First-principles data

- Sr3SnN3 in R-3: r²SCAN unit cell volume (hexagonal axes) 881.6 Å³, number of atoms in the cell 42
- PbMnCl2I2 in P2/m: MACE-MPA-0+D3(BJ) (machine-learned potential) unit cell volume 194.0 Å³, number of atoms in the cell 6, volume per atom 32.33 Å³
- BiTaO4 in I41/a: GGA-PBE unit cell volume (24 atoms) 334.4 Å³
- BaSnO3 in R-3: HSE unit cell volume (hexagonal axes, Z = 6) 483.3 Å³
- Pd2Au2Al in I4/mmm: PET-OMat-S (machine-learned potential) unit cell volume (Z = 2) 160.1 Å³
- Mg5AgAuZn5 in Pm: GGA-PBE unit cell volume (12 atoms) 219.1 Å³
- Mo2Co in I4/mcm: r²SCAN unit cell volume (Z = 4) 166.3 Å³
- RaBa3SrO(O2)4 in P4/nmm: r²SCAN unit cell volume 478.5 Å³, number of atoms in the cell 28
- ZnIn2Te4 in C2: r²SCAN unit cell volume (14 atoms) 480.8 Å³
- NaLaS2 in I41/amd: r²SCAN unit cell volume 408.8 Å³, number of formula units Z 4
- Pt2AuZn8 in Immm: r²SCAN unit cell volume 329.8 Å³, number of formula units Z 2
- MoPtSi in Pnma: GGA-PBEsol unit cell volume (12 atoms) 171.0 Å³
- Hf2IrSi in Amm2: rev-vdW-DF2 unit cell volume (8 atoms) 143.3 Å³
- Ta3CuAu2Zn6 in Cmmm: GGA-PBEsol unit cell volume 358.8 Å³, number of atoms in the cell 24, volume per atom 14.95 Å³
- BaMg3O4 in Cmmm: MACE-MPA-0 (machine-learned potential) unit cell volume 204.3 Å³, number of formula units Z 2, volume per atom 12.77 Å³
- HfNb2AlC4 in Pmmm: GGA-PBEsol unit cell volume 87.80 Å³, number of formula units Z 1
- MgCd3Te4 in I-42m: r2SCAN+rVV10 unit cell volume 548.5 Å³, number of formula units Z 2, volume per atom 34.28 Å³
- ScCr6Ge6 in Amm2: r²SCAN unit cell volume (Z = 2) 395.5 Å³
- SrGaP in P4/nmm: r2SCAN+rVV10 unit cell volume (Z = 2) 160.6 Å³
- NbSb2S2 in P-6m2: vdW-DF-cx unit cell volume (Z = 1) 114.5 Å³
- MgZnSi2N4 in Pc: GGA-PBE unit cell volume 171.2 Å³, number of atoms in the cell 16
- antimonselite (Sb2Se3): r2SCAN+rVV10 unit cell volume 556.0 Å³, number of atoms in the cell 20
- HfZrCN in I41md: optB88-vdW unit cell volume 197.7 Å³, number of atoms in the cell 16
- rock-salt SrTe in Fm-3m: GGA-PBEsol unit cell volume 289.3 Å³, number of formula units Z 4
- WFeBi2 in P-3m1: r2SCAN+rVV10 unit cell volume (Z = 1) 90.16 Å³
- Cu5GaO3S in P-1: r2SCAN+rVV10 unit cell volume 1010 Å³, number of formula units Z 8
- MgNi3B2 in P6222: GGA-PBEsol unit cell volume 175.7 Å³, number of formula units Z 3
- WMoS4 in Cm: r2SCAN+D3(BJ) unit cell volume 429.3 Å³, number of formula units Z 4
- CoPtAuCu in Pmm2: EAM (force field) unit cell volume 53.78 Å³, number of formula units Z 1
- SrLaCu2Sb2 in P-3m1: GGA-PBEsol unit cell volume (6 atoms) 147.4 Å³
- W2MoTi3Si3 in I4mm: r²SCAN unit cell volume 269.3 Å³, number of atoms in the cell 18
- body-centered cubic Sr: r²SCAN unit cell volume 111.4 Å³, number of atoms in the cell 2, volume per atom 55.70 Å³